DFT results

At the DFT-PBE level, MnFe2Ni3 in P4/mmm, #123 (remark: another spin order may be lower) shows a magnetic moment per formula unit of 9.38 μB.
At the r²SCAN+U level, SrV4O9 in P4/n, #85 shows a magnetic moment per formula unit of 0.00 μB.
At the r²SCAN+rVV10 level, Sb3OS3 in P63/m, #176 shows a magnetic moment per formula unit of 0.00 μB.
According to DFT-r2SCAN, SrFe2As2 in I4/mmm has a magnetic moment per formula unit of 0.00 μB.